Simulation summary

Calculations on Ge on N's site in MgGeN2 (Cm) (site 2a at 0.2 0 0.09) with r2SCAN with HSE06 band edges (remark: further charges may be stable) yield a number of unpaired electrons (q = +2) of 1, a number of unpaired electrons (q = +1) of 0.00, a number of unpaired electrons (q = 0) of 1 and a number of unpaired electrons (q = -1) of 0.00. Calculations on cubic Fe₃InO₆ (Ia-3, cubic) with r2SCAN+U yield a compression modulus of 197 GPa. Calculations on a (13-1)-oriented monoclinic Ni₅Pt₃W₄ surface (P2, monoclinic) (ISPIN = 1) with r2SCAN meta-GGA yield a surface formation energy of 2.7 J m-2. With Boltzmann equation in r2SCAN, we obtain for geikielite (magnesium metatitanate) a proportion of κL due to wave-like phonon tunnelling at 300 K (Boltzmann equation, r2SCAN) of 5.00 %, a r2SCAN Boltzmann-transport lattice thermal conductivity anisotropy (highest/lowest direction) at 300 K of 1.08, a r2SCAN BTE phonon thermal conductivity κph in the direction of poorest heat conduction at 300 K of 11.35 W m-1 K-1, an average relative linewidth ⟨Γ/ω⟩ at 300 K from the r2SCAN phonon Boltzmann equation of 1.80 % and a Tr(κL)/3 (r2SCAN, T = 300 K) of 12.0 W m-1 K-1. Experiment gives it a thermal conductivity of 6.7 W/(m K) (ceramic, 298 K, 1.7% porosity). Calculations on monoclinic FMg₂Se₄V (Pm, monoclinic) with r2SCAN+rVV10 yield a cell volume per atom of 19 Å³/atom. Calculations on the (101) surface of Ta2Co2AlSb (I-42d) (ending in TaSb over Co and TaAl, from the bulk band edges) with r2SCAN meta-GGA yield a conduction band minimum below the vacuum level of 3.6 eV. With r2SCAN+rVV10, we obtain for triclinic C₁₂H₁₀Br₂N₂Zn (P-1, triclinic) an average partial charge on nitrogen by Bader partitioning of -1.35 e, an average partial charge on hydrogen by Bader partitioning of 0.09 e, an average partial charge on zinc by Bader partitioning of 1.10 e, an average partial charge on carbon by Bader partitioning of 0.16 e and an average partial charge on bromine by Bader partitioning of -0.62 e. Calculations on trigonal Cs₂LaNpSe₄ (P-3m1, trigonal) with r2SCAN+rVV10 yield a formation energy from the elements of -1.9 eV atom⁻¹. Calculations on the interface of In₀.₈₇₅Al₀.₁₂₅P with Al₀.₃₁₂₅Ga₀.₆₈₇₅As₀.₅₆₂₅Sb₀.₄₃₇₅ on InP(001) with HSE06+SOC yield a CBM of Al₀.₃₁₂₅Ga₀.₆₈₇₅As₀.₅₆₂₅Sb₀.₄₃₇₅ relative to In₀.₈₇₅Al₀.₁₂₅P of 0.222 eV, a VBM of In₀.₈₇₅Al₀.₁₂₅P relative to Al₀.₃₁₂₅Ga₀.₆₈₇₅As₀.₅₆₂₅Sb₀.₄₃₇₅ of -0.665 eV, a calculated band gap of In₀.₈₇₅Al₀.₁₂₅P of 1.57 eV and a calculated band gap of Al₀.₃₁₂₅Ga₀.₆₈₇₅As₀.₅₆₂₅Sb₀.₄₃₇₅ of 1.13 eV. With HSE06 hybrid DFT, we obtain for Al7As4Sb3 (R3) (+2.4% uniaxial strain along [0001]) an effective mass of electrons of 0.32 m₀. With r2SCAN with HSE06 band edges, we obtain for Li substituting for Zr in ferroelectric orthorhombic zirconium dioxide (remark: further charges may be stable) a number of unpaired electrons (q = +1) of 0.00, a number of unpaired electrons (q = 0) of 1, a number of unpaired electrons (q = -1) of 0.00 and a number of unpaired electrons (q = -3) of 0.00. With r2SCAN meta-GGA, we obtain for triclinic lanthanum(III) hypophosphite (P-1, triclinic) (absolute temperature 300 K) a median group velocity of heat-carrying phonons of 2.2 km/s. With r2SCAN+rVV10 shifted to the HSE06 gap, we obtain for monoclinic Ba₂LaNpS₆ (P2₁/c, monoclinic) an index of refraction along b at a wavelength of 589 nm of 2.62, a 589 nm refractive index along an indicatrix axis inclined at 22° to a of 2.70 and a RI at 589 nm (12° from the c axis) of 2.80. Calculations on GaAl3O6 (P-1) with r2SCAN meta-GGA yield a stiffness coefficient c44 of 134 GPa, a stiffness coefficient c55 of 120 GPa, a stiffness coefficient c66 of 66.8 GPa, a stiffness coefficient c14 of -0.2 GPa, a stiffness coefficient c15 of -22.2 GPa and a stiffness coefficient c16 of -0.1 GPa. Calculations on orthorhombic AgMnS₄Ti (Imma, orthorhombic) (+1.5% (001) biaxial strain) with GGA-PBEsol yield a total magnetic moment per atom of 0.0 μB/atom. Calculations on rhombohedral C₅NbTa₂Ti₂ (R3m, rhombohedral) with r2SCAN meta-GGA yield a compression modulus of 300 GPa.